DFT results

In the lab, Tl2GeSe3 (P-1) shows a density of 6.81 g/cm³ (triclinic, X-ray density). r2SCAN+rVV10 predicts that Tl<sub>2</sub>GeSe<sub>3</sub> (P-1, no. 2) has a shear modulus G of 8.4 GPa, a Young's modulus (Y) of 22.3 GPa, a Poisson's ratio (μ) of 0.33, a density of 6.86 g/cm^3, a bulk modulus of 21.2 GPa and an A^U of 3.9.

r2SCAN meta-GGA gives Y<sub>4</sub>GeTe<sub>3</sub> (Cmmm, no. 65) a shear modulus G of 39 GPa and a Young's modulus (Y) of 96 GPa.

r2SCAN meta-GGA predicts that AgZn<sub>5</sub>Ga<sub>4</sub> (R-3m, no. 166) has a shear modulus G of 21.2 GPa, a Young's modulus (Y) of 58.2 GPa, a Poisson's ratio (μ) of 0.37, a density of 7.41 g/cm^3, a bulk modulus of 74.8 GPa and an A^U of 5.1.

r2SCAN meta-GGA predicts that La<sub>2</sub>AgAl<sub>7</sub> (P-4m2, no. 115) has a shear modulus G of 42.6 GPa, a Young's modulus (Y) of 108 GPa, a Poisson's ratio (μ) of 0.26, a density of 4.51 g/cm^3, a bulk modulus of 74.9 GPa and an A^U of 0.13.

r2SCAN meta-GGA gives ScTi2N2 (Immm) a shear modulus G of 133 GPa and a Young's modulus (Y) of 321 GPa.

r2SCAN meta-GGA predicts that Hf<sub>3</sub>Pd<sub>2</sub>Al<sub>4</sub> (C2/m, no. 12) has a shear modulus G of 71.6 GPa, a Young's modulus (Y) of 183 GPa, a Poisson's ratio (μ) of 0.28, a density of 9.12 g/cm^3, a bulk modulus of 138 GPa and an A^U of 0.11.

r2SCAN meta-GGA predicts that KCN (P1, no. 1) has a shear modulus G of 3 GPa and a Young's modulus (Y) of 8 GPa.

r2SCAN meta-GGA predicts that LiGeBS<sub>4</sub> (I-4, no. 82) has a shear modulus G of 26.1 GPa, a Young's modulus (Y) of 65.9 GPa, a Poisson's ratio (μ) of 0.26, a density of 2.72 g/cm^3, a bulk modulus of 46.3 GPa and an A^U of 1.2.

r2SCAN meta-GGA predicts that LiHoW<sub>2</sub>O<sub>8</sub> (P2/c, no. 13) has a shear modulus G of 37.3 GPa, a Young's modulus (Y) of 98.7 GPa, a Poisson's ratio (μ) of 0.32, a density of 7.68 g/cm^3, a bulk modulus of 82.1 GPa and an A^U of 3.0.

r2SCAN meta-GGA predicts that Ni<sub>5</sub>In<sub>3</sub> (Cmmm, no. 65) has a shear modulus G of 44.5 GPa, a Young's modulus (Y) of 121 GPa, a Poisson's ratio (μ) of 0.36, a density of 9.52 g/cm^3, a bulk modulus of 150 GPa and an A^U of 2.0.

r2SCAN+rVV10 gives Sn<sub>6</sub>Sb<sub>2</sub>AsTe<sub>3</sub> (C2/m, no. 12) a shear modulus G of 21.0 GPa, a Young's modulus (Y) of 55.8 GPa, a Poisson's ratio (μ) of 0.33, a density of 6.78 g/cm^3, a bulk modulus of 54.9 GPa and an A^U of 1.4.

r2SCAN+rVV10 gives Bi<sub>4</sub>GeTe<sub>6</sub>S (P-3m1, no. 164) a shear modulus G of 20.5 GPa, a Young's modulus (Y) of 50.8 GPa, a Poisson's ratio (μ) of 0.24, a density of 7.33 g/cm^3, a bulk modulus of 30.1 GPa and an A^U of 1.5.

r2SCAN+U predicts that Ca<sub>3</sub>LaV<sub>4</sub>O<sub>12</sub> (Pm, no. 6) has a shear modulus G of 101 GPa, a Young's modulus (Y) of 258 GPa, a Poisson's ratio (μ) of 0.27, a density of 4.90 g/cm^3, a bulk modulus of 191 GPa and an A^U of 0.06.

DFT (PBEsol) gives Fe<sub>5</sub>CoGa<sub>2</sub> (Pbam, no. 55) a shear modulus G of 71 GPa and a Young's modulus (Y) of 191 GPa.

r2SCAN+U+rVV10 predicts that FrVBr<sub>3</sub> (P6<sub>3</sub>/mmc, no. 194) has a shear modulus G of 10.5 GPa, a Young's modulus (Y) of 26.6 GPa, a Poisson's ratio (μ) of 0.27, a density of 5.36 g/cm^3, a bulk modulus of 19.3 GPa and an A^U of 0.59.

r2SCAN meta-GGA gives Sc2Pd4CuSn (R-3m) a shear modulus G of 23.7 GPa, a Young's modulus (Y) of 67.2 GPa, a Poisson's ratio (μ) of 0.42, a density of 8.83 g/cm^3, a bulk modulus of 139 GPa and an A^U of 29.

r2SCAN+rVV10 gives Sb<sub>2</sub>OTe<sub>2</sub> (C2/m, no. 12) a shear modulus G of 16.5 GPa, a Young's modulus (Y) of 41.1 GPa, a Poisson's ratio (μ) of 0.25, a density of 6.17 g/cm^3, a bulk modulus of 24.7 GPa and an A^U of 3.2.

r2SCAN meta-GGA predicts that TbAuAl (Pnma, no. 62) has a shear modulus G of 49.0 GPa, a Young's modulus (Y) of 127 GPa, a Poisson's ratio (μ) of 0.29, a density of 10.2 g/cm^3, a bulk modulus of 102 GPa and an A^U of 0.27.

r2SCAN meta-GGA gives Y3Pt3InSn2 (Amm2) a shear modulus G of 52.2 GPa, a Young's modulus (Y) of 136 GPa, a Poisson's ratio (μ) of 0.31, a density of 10.3 g/cm^3, a bulk modulus of 116 GPa and an A^U of 0.75.

r2SCAN+rVV10 gives NiPtTe4 (P2/m) a shear modulus G of 31.9 GPa, a Young's modulus (Y) of 80.4 GPa, a Poisson's ratio (μ) of 0.26, a density of 8.88 g/cm^3, a bulk modulus of 48.1 GPa and an A^U of 2.1.

Experiment gives Rh7B3 (P63mc) a density of 10.823 g/cm³ (X-ray). r2SCAN meta-GGA gives Rh<sub>7</sub>B<sub>3</sub> (P6<sub>3</sub>mc, no. 186) a shear modulus G of 68.6 GPa, a Young's modulus (Y) of 189 GPa, a Poisson's ratio (μ) of 0.38, a density of 10.8 g/cm^3, a bulk modulus of 258 GPa and an A^U of 0.50.

r2SCAN+rVV10 predicts that SrSnAs (P4/nmm, no. 129) has a shear modulus G of 24.4 GPa, a Young's modulus (Y) of 61.7 GPa, a Poisson's ratio (μ) of 0.26, a density of 5.23 g/cm^3, a bulk modulus of 43.5 GPa and an A^U of 2.0.

r2SCAN meta-GGA gives LaNb4O6 (P4/mmm) a shear modulus G of 115 GPa, a Young's modulus (Y) of 292 GPa, a Poisson's ratio (μ) of 0.28, a density of 7.20 g/cm^3, a bulk modulus of 215 GPa and an A^U of 0.33.

r2SCAN meta-GGA gives Pt8B2P (C2/m) a shear modulus G of 51.6 GPa, a Young's modulus (Y) of 142 GPa, a Poisson's ratio (μ) of 0.38, a density of 17.1 g/cm^3, a bulk modulus of 192 GPa and an A^U of 3.9.